{"formula": "AlH3", "sg": "Fd-3m", "xc": "DFT-PBEsol", "cell volume [Å³]": 732.1, "number of atoms in the cell": 64}
{"formula": "FeCu4S4", "sg": "I-42m", "xc": "WC", "cell volume (Z = 2) [Å³]": 295.2}
{"formula": "CaCl2", "sg": "Fm-3m", "xc": "rVV10", "cell volume [Å³]": 300.0, "number of formula units Z": 4}
{"formula": "Nb2CSn MAX phase", "sg": "P6_3/mmc", "xc": "DFT-PBEsol", "cell volume (Z = 2) [Å³]": 124.4}
{"formula": "Bi2Ga2Te5", "sg": "P-3m1", "xc": "DFT (LDA)", "cell volume (Z = 1) [Å³]": 257.3}
{"formula": "ZrSe2", "sg": "I-42d", "xc": "DFT-PBEsol", "cell volume (12 atoms) [Å³]": 375.7}
{"formula": "Sc2SbTe", "sg": "Pmmn", "xc": "DFT-PBEsol", "cell volume (Z = 2) [Å³]": 199.5, "volume per atom [Å³]": 24.93}
{"formula": "WTaMoNi5", "sg": "Cm", "xc": "DFT-PBEsol", "cell volume [Å³]": 199.6, "number of formula units Z": 2}
{"formula": "ReCoP", "sg": "Pnma", "xc": "BEEF-vdW", "cell volume (Z = 4) [Å³]": 143.3}
{"formula": "K3FeO4", "sg": "Fmm2", "xc": "r2SCAN+U", "cell volume (32 atoms) [Å³]": 548.2}
{"formula": "Fe2Ti3V(PO4)6", "sg": "P1", "xc": "r2SCAN+U", "cell volume [Å³]": 441.7, "number of atoms in the cell": 36}
{"formula": "Lu10Bi2Pt2Sn7Ge3O42", "sg": "P-3m1", "xc": "DFT-r2SCAN", "cell volume (66 atoms) [Å³]": 796.0}
{"formula": "TiNiGe half-Heusler", "xc": "DFT-r2SCAN", "cell volume [Å³]": 177.4, "number of atoms in the cell": 12}
{"formula": "NaO", "sg": "P-62m", "xc": "DFT-r2SCAN", "cell volume (12 atoms) [Å³]": 144.6}
{"formula": "CaGa", "sg": "Cmcm", "xc": "DFT-r2SCAN", "cell volume [Å³]": 207.8, "number of formula units Z": 4}
{"formula": "orthorhombic CrB", "xc": "DFT-HSE06", "cell volume (8 atoms) [Å³]": 64.39}
{"formula": "CuGaSSe", "sg": "I2_12_12_1", "xc": "DFT-PBEsol", "cell volume [Å³]": 321.4, "number of formula units Z": 4}
{"formula": "YF3", "sg": "Pm-3m", "xc": "DFT-PBEsol", "cell volume (4 atoms) [Å³]": 81.23}
{"formula": "Ag3Pb2PaSe6", "sg": "C2/m", "xc": "r2SCAN+rVV10", "cell volume (Z = 2) [Å³]": 595.2}
{"formula": "LiOH", "sg": "P4/nmm", "xc": "HSE06+D3", "cell volume [Å³]": 49.02, "number of formula units Z": 2}
{"formula": "C6H6In2F2O4", "sg": "P-1", "xc": "r2SCAN+D3(BJ)", "cell volume [Å³]": 213.5, "number of atoms in the cell": 20}
{"formula": "SrEuAu4Sn4", "sg": "P4mm", "xc": "DFT-r2SCAN", "cell volume [Å³]": 248.5, "number of atoms in the cell": 10, "volume per atom [Å³]": 24.85}
{"formula": "Ga6NP4As", "sg": "R3", "xc": "MACE-MPA-0+D3(BJ) (machine-learned potential)", "cell volume (hexagonal axes, Z = 3) [Å³]": 680.6, "volume per atom [Å³]": 18.91}
{"formula": "In3AlAs2Sb2", "sg": "P3m1", "xc": "PET-OMat-S (machine-learned potential)", "cell volume [Å³]": 251.1, "number of atoms in the cell": 8}
{"formula": "LuGa2", "sg": "P6/mmm", "xc": "DFT-HSE06", "cell volume (3 atoms) [Å³]": 57.34}
{"formula": "wurtzite GaN", "sg": "P6_3mc", "xc": "SCAN", "cell volume (4 atoms) [Å³]": 45.60}
{"formula": "Ti2MnPt2CuAl2", "sg": "P-4m2", "xc": "DFT-HSE06", "cell volume (8 atoms) [Å³]": 111.4}
{"formula": "Eu2PtCuAl4", "sg": "Pm", "xc": "DFT-r2SCAN", "cell volume (Z = 1) [Å³]": 164.2, "volume per atom [Å³]": 20.53}
{"formula": "RuCoCuAl", "sg": "P4mm", "xc": "PET-OMat-S (machine-learned potential)", "cell volume [Å³]": 49.68, "number of atoms in the cell": 4}
{"formula": "C8H7NTe2", "sg": "P2_1", "xc": "r2SCAN+D3(BJ)", "cell volume [Å³]": 469.9, "number of atoms in the cell": 36}
{"formula": "B1 VC", "xc": "DFT-PBEsol", "cell volume [Å³]": 69.90, "number of atoms in the cell": 8}
{"formula": "LiCrGe2O6", "sg": "P2_1/c", "xc": "optB86b-vdW", "cell volume (40 atoms) [Å³]": 436.0, "volume per atom [Å³]": 10.90}